Q: What does DFT-HSE06 give for Cu3S2 (R32)?
A: The lowest optical-branch frequency at the BZ center (negative for an imaginary mode) is 103.9 cm⁻¹.

Task: estimate the PET-MAD-S 1.6 (machine-learned potential) result for NbRu2Zn (Fm-3m) (at 10 GPa).
Answer: lowest optical-branch frequency at the BZ center (negative for an imaginary mode) 207.2 cm⁻¹

Q: What does PET-MAD-S 1.6 (machine-learned potential) give for TaNb$_2$ (Cmcm)?
A: The lowest optical-branch frequency at the BZ center (negative for an imaginary mode) is 70.33 cm⁻¹.

Task: estimate the DFT-r2SCAN result for Pb$_3$CdSeTe$_3$ (Amm2).
Answer: lowest optical-branch frequency at the BZ center (negative for an imaginary mode) 30.42 cm⁻¹

Q: What does DFT-PBEsol give for TaVSi$_2$P$_2$ (P4mm) (fixed TaVSi$_2$As$_2$ cell)?
A: The lowest optical-branch frequency at the BZ center (negative for an imaginary mode) is 116.4 cm⁻¹.

Task: estimate the DFT-HSE06 result for Ti$_4$RhPd (P4/mmm) (-3% biaxial (001) strain at constant perpendicular cell length).
Answer: lowest optical-branch frequency at the BZ center (negative for an imaginary mode) 107.5 cm⁻¹

Task: estimate the PET-OMat-S (machine-learned potential) result for HfPd2Au (I4/mmm).
Answer: lowest optical-branch frequency at the BZ center (negative for an imaginary mode) 96.24 cm⁻¹

Q: What does MACE-MPA-0 (machine-learned potential) give for MnCuAl (P4/nmm)?
A: The lowest optical-branch frequency at the BZ center (negative for an imaginary mode) is 122.3 cm⁻¹.

Task: estimate the DFT-r2SCAN result for Be$_3$ZnS$_2$Se$_2$ (R3m).
Answer: lowest optical-branch frequency at the BZ center (negative for an imaginary mode) 61.96 cm⁻¹, mean clamped-ion dielectric constant 5.447, directionally averaged long-wavelength refractive index 2.334 and extraordinary minus ordinary refractive index 0.016

Task: estimate the DFT-PBEsol result for GaAl$_2$B$_2$As$_5$ (R3m).
Answer: lowest optical-branch frequency at the BZ center (negative for an imaginary mode) 49.79 cm⁻¹

Q: What does PET-OMat-S (machine-learned potential) give for HfMnCuRh (F-43m)?
A: The lowest optical-branch frequency at the BZ center (negative for an imaginary mode) is 114.0 cm⁻¹.

Task: estimate the DFT-PBEsol result for Ba4Pt (Pm-3m).
Answer: lowest optical-branch frequency at the BZ center (negative for an imaginary mode) 41.78 cm⁻¹